| Crystal | Space group | Theory | Remark | Result |
|---|---|---|---|---|
| TaWMo2Si8 | Pmmm, orthorhombic | r2SCAN | - | unit cell volume 164.0 Å³; number of formula units Z 1 |
| B4N3Sb | Pmm2, orthorhombic | LDA | - | unit cell volume 103.9 Å³; number of atoms in the cell 8 |
| BaSe2S | P21, monoclinic | r2SCAN+rVV10 | - | cell volume (Z = 2) 214.3 Å³ |
| delafossite copper(I) gallium oxide | - | PBEsol | - | cell volume V (hexagonal axes) 130.7 Å³; number of formula units Z 3 |
| MgLaAgPb2 | I-4m2 | PBEsol | - | unit cell volume 262.8 Å³; number of formula units Z 2 |
| RbCrSe2 | C2/c | PET-OMat-S (machine-learned potential) | doubtful: it relaxed to a cell whose proportions differ from the given one's by over 8% | cell volume V (Z = 4) 489.6 Å³; volume per atom 30.60 Å³ |
| LiMgPdSn-type VFeCoSi | - | AM05 | - | unit cell volume (Z = 4) 173.7 Å³ |
| TiGeO4 | Pnc2, orthorhombic | PBEsol | - | volume of the conventional unit cell 116.1 Å³; number of atoms in the cell 12; volume per atom 9.677 Å³ |